Calculated properties

S4 Se2 Ta1 W2 in Cm by rev-vdW-DF2 → cell volume V 345.5 Å³, number of atoms in the cell 18
ScLaYAg in P4mm by DFT (PBEsol) → cell volume (4 atoms) 102.8 Å³
Li4 S24 Ti5 V6 in R-3 by DFT (r2SCAN) → unit cell volume (hexagonal axes, 117 atoms) 2187 Å³, volume per atom 18.69 Å³
Cr1 Li1 Na1 O4 in Cmcm by DFT (PBEsol) → unit cell volume (Z = 4) 349.1 Å³, volume per atom 12.47 Å³
Cu4 Hf3 Si6 in I4/mmm by DFT (r2SCAN) → unit cell volume 379.9 Å³, number of atoms in the cell 26
Mo1 Ti1 V2 in Fm-3m by DFT (PBEsol) → volume of the conventional unit cell 227.2 Å³, number of formula units Z 4
O2 Ti1 in P3121 by SevenNet-l3i5+D3(BJ) (machine-learned potential) → unit-cell volume (9 atoms) 152.8 Å³
Ag1 Br1 I5 Na2 Y1 in P1 by DFT (r2SCAN) → unit cell volume (10 atoms) 379.4 Å³
PrGaO3 in Pnma by DFT (r2SCAN) → conventional cell volume (20 atoms) 233.8 Å³
Fe1 Pd1 Si2 Zr1 in I-4m2 by DFT (PBE) → unit cell volume 148.5 Å³, number of formula units Z 2
CsCl-type NiBe by DFT (r2SCAN) → volume of the unit cell (2 atoms) 17.34 Å³, volume per atom 8.670 Å³
MnCr5O16 in P-1 by r2SCAN+U → cell volume V (22 atoms) 301.0 Å³
Al2 Pt1 in I4/mcm by DFT (PBE) → unit cell volume (12 atoms) 197.3 Å³
AuBe2 in I4/mmm by DFT (PBEsol) → cell volume V (Z = 2) 66.72 Å³, volume per atom 11.12 Å³
Pd1 Pt3 S8 in R-3m by rev-vdW-DF2 → conventional cell volume (hexagonal axes) 712.2 Å³, number of formula units Z 3, volume per atom 19.78 Å³
C3 Hf1 Si2 in P3m1 by DFT (PBEsol) → volume of the conventional unit cell 144.7 Å³, number of formula units Z 2, volume per atom 12.06 Å³
Al2 Bi1 P1 in I-42d by r2SCAN+rVV10 → unit-cell volume 405.9 Å³, number of atoms in the cell 16
Co1 Rh2 Zn1 in Fm-3m by DFT (r2SCAN) → unit cell volume 210.9 Å³, number of formula units Z 4
As2 O5 in P21/c by r2SCAN+rVV10 → unit-cell volume 314.4 Å³, number of formula units Z 4
Mg3Ag3AuZn2 in P-62m by DFT (r2SCAN) → unit cell volume (9 atoms) 154.3 Å³
TiNbN2 in P63/mmc by DFT (r2SCAN) → volume of the conventional unit cell (Z = 2) 80.72 Å³
rhombohedral BaTiO3 in R3m by DFT-LDA → cell volume (hexagonal axes, 15 atoms) 185.9 Å³
Cr1 O5 Pt1 Y1 in Pna21 by r2SCAN+U → conventional cell volume 352.3 Å³, number of atoms in the cell 32, volume per atom 11.01 Å³
hcp Ti by MACE-MPA-0 (machine-learned potential) → cell volume V 34.56 Å³, number of atoms in the cell 2, volume per atom 17.28 Å³